Calculated properties

DD-RSH-CAM run on YWN₃ (P2₁/m), native nitrogen interstitial (remark: further charges may be stable) finished: E(-1/-3) - E_VBM = 2.60 eV, E_CBM - E(-1/-3) = 0.16 eV